Computed values

the strontium manganese ruthenium oxide Sr2MnRuO6 in I4/m was studied in r2SCAN+U, where its elastic constant C16 equals 10.1 GPa.

Mg2Cr3O8 in P63mc was studied in r2SCAN+U, where its distance to the convex hull equals 72 meV atom⁻¹ and its mass density equals 4.09 g/cm³.

ZrGe5N8 in I-4 was studied in GGA-PBEsol, where its cell volume per atom equals 12.0 Å³/atom.

the lithium silver tantalum sulfide LiAgTa2S6 in R3 was studied in r²SCAN (remark: doubtful), where its average high-frequency dielectric constant equals 12.37 and its long-wavelength index of refraction (isotropic average) equals 3.517.

Within r²SCAN, Ti4CBi2 in Pbam is found to have a formation enthalpy of -0.42 eV atom⁻¹.

a-SiBAlOx (Si:B:Al = 37:33:30) was studied in r2SCAN+rVV10 (remark: a learned potential made the glass; this method failed its lab check; its conductivities tend to be low), where its κAF at 300 K equals 0.808 W/(m K) and its thermal diffusivity D at T = 300 K equals 0.440 mm²/s.

CsCoOsP2 in I-4m2 was studied in r²SCAN, where its electric field gradient Vzz at Cs equals -10.8 ×10²¹ V/m², its EFG asymmetry (Cs) equals 0.00, its absolute value of eQV_zz/h at the cesium nucleus equals 0.892 MHz, its position of the highest-frequency peak in the cesium NQR spectrum equals 0.191 MHz, its electric field gradient Vzz at Co equals -1.08 ×10²¹ V/m² and its EFG asymmetry (Co) equals 0.00.

MgMnF6 in R-3 was studied in r2SCAN with spin–orbit coupling, where its magnetocrystalline anisotropy constant equals -0.027 MJ/m³, its magneto-crystalline anisotropy energy E_MCA equals -0.016 meV per magnetic atom and its net spin magnetization equals 0.37 T.

a TiSi2/BeTe(001) stack was studied in r²SCAN, where its interfacial energy per unit area (γ_int) equals 1.28 J m-2.

the platinum gallium silicide Pt6Ga8Si in R-3 was studied in GGA-PBEsol, where its bulk modulus B0 equals 155 GPa.

Within r2SCAN+rVV10, RbMnSe2 in I-4m2 is found to have a Re εr at 633 nm wavelength of 2.1 and an imaginary permittivity ε″ at 633 nm of 0.61.

the chromium iron silicide Cr3Fe2Si2 in R3m was studied in r²SCAN, where its elastic constant C11 equals 336 GPa, its elastic constant C12 equals 95.3 GPa, its elastic constant C13 equals 54.3 GPa, its elastic constant C33 equals 365 GPa, its elastic constant C44 equals 118 GPa and its elastic constant C14 equals 18.2 GPa.